Computed values

Au3K5Rb2O2 in #139 | r2SCAN | electron effective mass m*: 0.56 m_0
KHCO3 in P21/c | r2SCAN+rVV10 | electron effective mass m*: 0.84 m_0
PaBaCs2Se4 in #10 | r2SCAN+rVV10 | electron effective mass m*: 4.00 m_0
carbon dioxide in #136, at 2 gigapascals | r2SCAN+D3(BJ) | electron effective mass m*: 0.80 m_0
lithium strontium orthosilicate in #152 | r2SCAN | electron effective mass m*: 0.67 m_0
MnSe in P63mc | r2SCAN+rVV10 | electron effective mass m*: 2.10 m_0
CaPbZn2F8 in I-4 | r2SCAN | electron effective mass m*: 1.70 m_0
cesium hexafluorobromate in #166, uniaxial [0001] strain of -1.5% | GLLB-SC (remark: doubtful) | electron effective mass m*: 1.90 m_0
potassium diiodoaurate in #166 | r2SCAN+rVV10 | electron effective mass m*: 0.49 m_0
C6H8Cl2N2Ni in #13 | HSE12s+SOC | electron effective mass m*: 1.99 m_0
MoMnF6 in #2 | r2SCAN+U | electron effective mass m*: 24.00 m_0
K2PuSnBr8 in P2/m | r2SCAN+rVV10 | electron effective mass m*: 3.40 m_0
nitrogen in #2, +1.5% [010] uniaxial strain, lateral dimensions fixed | LDA | electron effective mass m*: 1.36 m_0
LiMnInCl6 in P42nm | r2SCAN+U | electron effective mass m*: 0.81 m_0
CsSrSb in P4/nmm | optB88-vdW | electron effective mass m*: 0.20 m_0
C12H23Al2NO in P-1 | r2SCAN+rVV10 | electron effective mass m*: 29.00 m_0